Simulation summary

Fe5Eu3O12 garnet was studied in hybrid DFT (HSE06), where its cell volume V equals 1946 Å³, its number of atoms in the cell equals 160 and its volume per atom equals 12.16 Å³.

Within PBE+D3(BJ), Li2O in Fm-3m is found to have a unit cell volume of 92.68 Å³ and a number of atoms in the cell of 12.